Calculated properties

crystal & space group & case & theory & mean width of the phonons, as a share of their frequency, at 300 K by the Boltzmann equation in a learned potential [%] & share of the lattice thermal conductivity that is tunnelling between modes at 300 K by the Boltzmann equation in a learned potential [%] & share of the heat-carrying phonons' scattering that is by four-phonon collisions at 300 K by the Boltzmann equation in a learned potential [%] & free path beyond which half of the heat is carried at 300 K by the Boltzmann equation in a learned potential [nm] \\
\hline
GaVO3 & P-1 & temperature: 300 & Boltzmann equation in PET-OMat, on a structure that the potential relaxed and DFT didn't & 1.06 & 1.29 & 4.6 & 47.1 \\